[PET-OMat-S (machine-learned potential)] monoclinic GaAl3N4 (space group No. 12): volume of the conventional unit cell = 139.9 Å³, number of formula units Z = 2
[r2SCAN] tetragonal Sr8Fe3Ga4CrP4O12 (space group No. 111): volume of the conventional unit cell = 477.4 Å³, number of formula units Z = 1
[GFN1-xTB (tight binding)] α-Sn (space group No. 227): unit cell volume = 275.4 Å³, number of atoms in the cell = 8, volume per atom = 34.43 Å³
[PBE] magnetite (Fe3O4) (remark: not the ground state): conventional cell volume = 617.9 Å³, number of formula units Z = 8, volume per atom = 11.03 Å³
[r²SCAN+rVV10] orthorhombic TlGeTe2 (space group No. 55): cell volume V = 551.7 Å³, number of atoms in the cell = 16
[PET-MAD-S 1.6 (machine-learned potential)] monoclinic Rb2TeBr2Cl2I2 (space group No. 12): unit-cell volume = 672.2 Å³, number of formula units Z = 2
[r2SCAN] zincblende MgTe: unit cell volume = 269.6 Å³, number of atoms in the cell = 8, volume per atom = 33.71 Å³
[r²SCAN+U] triclinic Mn8Sb16O33 (space group No. 1): cell volume (57 atoms) = 911.4 Å³
[HSE06] orthorhombic BaIrAl4 (space group No. 51): unit-cell volume (12 atoms) = 255.8 Å³
[r2SCAN] ScInCrO6 (space group Fmm2): volume of the unit cell = 432.8 Å³, number of formula units Z = 4
[r2SCAN] tetragonal AgO (space group No. 84): unit cell volume = 216.5 Å³, number of formula units Z = 8, volume per atom = 13.53 Å³
[r2SCAN] rhombohedral B2Al5P7 (space group No. 160): unit cell volume (hexagonal axes, 42 atoms) = 756.7 Å³
[PBE] hexagonal Ag2GaSn (space group No. 187): unit-cell volume = 81.83 Å³, number of atoms in the cell = 4
[PBEsol] monoclinic Ag3P11 (space group No. 8): cell volume (Z = 2) = 556.1 Å³, volume per atom = 19.86 Å³
[r2SCAN] monoclinic PrPt8P2 (space group No. 12): volume of the conventional unit cell (Z = 2) = 361.9 Å³
[MS1] rhombohedral CsCuF6 (space group No. 148): volume of the conventional unit cell (hexagonal axes) = 415.6 Å³, number of atoms in the cell = 24, volume per atom = 17.32 Å³
[r2SCAN] tetragonal PtCu (space group No. 123): volume of the conventional unit cell = 26.96 Å³, number of atoms in the cell = 2, volume per atom = 13.48 Å³
[PET-OMat-S (machine-learned potential)] monoclinic K2GeSeTe (space group No. 11): unit cell volume (10 atoms) = 378.7 Å³
[PBEsol] Mg4CdO5 (space group Immm): volume of the conventional unit cell = 203.9 Å³, number of formula units Z = 2
[MS-PBEl] tetragonal Ca3Ga2O6 (space group No. 139): volume of the conventional unit cell (Z = 2) = 278.3 Å³
[PBE] TiPt3Si3Ge (space group Pm): unit-cell volume = 127.7 Å³, number of formula units Z = 1, volume per atom = 15.96 Å³
[r2SCAN] ZnAl2HfN4 (space group I-42m): unit cell volume = 189.9 Å³, number of formula units Z = 2
[PBEsol] hexagonal SiC (space group No. 194): volume of the conventional unit cell (4 atoms) = 33.33 Å³, volume per atom = 8.333 Å³
[HSE06] orthorhombic ZnGa2AsP2H3Se (space group No. 36): volume of the conventional unit cell (40 atoms) = 739.2 Å³, volume per atom = 18.48 Å³